We ran r²SCAN on Ti₄HfSiN₂ (P6̄m2) and found that its conventional cell volume (Z = 1) is 108.0 Å³. When antifluorite Rb2Se (Fm-3m) is calculated with GGA-PBEsol, the cell volume is 503.5 Å³ and the number of formula units Z is 4. When Au₂InAsSe₄ (I4̄) is calculated with HSE06, the unit-cell volume is 440.7 Å³ and the number of atoms in the cell is 16. When Ni₅CuSb₂ (R3̄m) is calculated with r²SCAN, the unit cell volume (hexagonal axes, Z = 3) is 307.1 Å³. When B2 WMo (Pm-3m) is calculated with LDA, the unit cell volume is 30.52 Å³ and the number of atoms in the cell is 2. When Al₂SiO₄(OH)₂ (Pnma) is calculated with PBEsol, at 300 K with vibrations, on the crystal relaxed again in that, the unit cell volume (Z = 4) is 363.0 Å³. When Li4Ni3Sn3Sb2O16 (Cm) is calculated with r²SCAN+U, the unit cell volume is 614.9 Å³, the number of atoms in the cell is 56 and the volume per atom is 10.98 Å³. When Er₅Pr₃Ni₂Sn₂ (F4̄3m) is calculated with GGA-PBE, the volume of the conventional unit cell is 2559 Å³ and the number of atoms in the cell is 96. We ran SevenNet-0 (machine-learned potential) on LaCdGa (P-6m2) and found that its volume of the conventional unit cell is 76.57 Å³ and its number of formula units Z is 1. We ran r²SCAN on Pd8TeS (P-4) and found that its unit-cell volume (10 atoms) is 160.3 Å³. We ran r²SCAN on YThFe₄ (F4̄3m) and found that its cell volume (24 atoms) is 405.4 Å³. We ran r²SCAN+rVV10 on AgNiPS₄ (Pnma) and found that its unit cell volume is 517.2 Å³ and its number of atoms in the cell is 28.